r2SCAN+U shifted to the HSE06 gap gives manganese niobate (C2/m, No. 12) a long-wavelength limit of the optical refractive index n_∞ of 2.12, an electronic contribution to the dielectric constant of 4.50, a RI at 589 nm of 2.18, a static electronic birefringence of 0.188, a birefringence at a wavelength of 589 nm of 0.209 and a reciprocal dispersive power of 26.